| Formula | Space group | Functional | Edge ratio ν_high/ν_low of the lowest-lying vibrational band gap predicted by an ML potential (1 for a gapless spectrum) | MLIP zero-point energy E_ZPE [meV/atom] | MLIP vibrational entropy S_vib at 298 K [J/(mol K)] |
|---|---|---|---|---|---|
| N4 Sc2 Zn3 | P63/mmc, #194 | PET-MAD, harmonic, on a structure that the potential relaxed and DFT didn't | 1.03 | 61.4 | 183.6 |
| C6 F36 P2 Sr1 | R-3, #148 | a learned potential, harmonic, on a structure that the potential relaxed and DFT didn't | 1.19 | 90.9 | 1134 |
| Be31 Fe1 O32 | Fmm2, #42 | a learned potential, harmonic, on a structure that the potential relaxed and DFT didn't | 1 | 115.1 | 486 |
| Al1 In1 O5 Sn1 | P2/m, #10 | PET-MAD, harmonic, on a structure that the potential relaxed and DFT didn't | 1 | 74.0 | 137.6 |
| Ba2 S3 | I41md, #109 | a learned potential, harmonic, on a structure that the potential relaxed and DFT didn't | 1.03 | 29.4 | 189.0 |
| CrNiSi2 | C2/m | PET-OMat, harmonic, on a structure that the potential relaxed and DFT didn't | 1 | 48.1 | 91.6 |
| Ni2Ir2S5 | I-4 | PET-OMat, harmonic, on a structure that the potential relaxed and DFT didn't | 1.05 | 44.0 | 237.6 |
| Co1 Ge1 Na2 O4 | Pmn21, #31 | a learned potential, harmonic, on a structure that the potential relaxed and DFT didn't | 1.07 | 64.8 | 163.2 |